DFT-r2SCAN run on CuNi14Co (No. 38) finished: DOS at EF = 1.14 per eV per atom
HSE06+SOC run on interface of GaAs1−xSbx (x = 0.75) with In0.5625Al0.125Ga0.3125As, strained to InP (001) finished: electron barrier from GaAs0.25Sb0.75 into In0.5625Al0.125Ga0.3125As = -0.532 eV, hole barrier from GaAs0.25Sb0.75 into In0.5625Al0.125Ga0.3125As = 0.669 eV, calculated Eg(GaAs0.25Sb0.75) = 0.634 eV, calculated Eg(In0.5625Al0.125Ga0.3125As) = 0.771 eV
r2SCAN+U run on Pu2O3 (Ia-3) finished: Pu spin moment magnitude (with SOC) = 4.20 μ_B, net spin magnetisation including spin-orbit coupling = 9.70 μB per formula unit
r2SCAN+U run on VMn3O8 (No. 36) finished: highest spin moment in any atom-centred sphere = 2.67 μ_B, relative energy of the lowest-lying non-altermagnetic spin structure (lowest altermagnet taken as zero) = -8.5 meV per magnetic atom
DFT-PBEsol run on Ga2InN2As (No. 44) finished: wavenumber of the lowest-lying optical phonon at the Brillouin zone centre (negative if imaginary) = 62.05 cm^-1
DFT-PBEsol run on PtRh5TaTi (No. 25), on the lattice of TiTaCo5Pt finished: incompressibility = 586 GPa
HSE06+SOC run on AlLaTe2 (No. 6), hole transport finished: maximum power factor divided by relaxation time at 300 K with a Seebeck coefficient magnitude of at least 100 μV/K = 2.8 ×10¹⁰ W/(m K² s), maximum power factor divided by relaxation time at 600 K with a Seebeck coefficient magnitude of at least 100 μV/K = 12 ×10¹⁰ W/(m K² s), maximum power factor divided by relaxation time at 900 K with a Seebeck coefficient magnitude of at least 100 μV/K = 33 ×10¹⁰ W/(m K² s)
DFT-r2SCAN run on FeMgRb2H6 (No. 164) finished: average volume per atom = 14.9 A^3/atom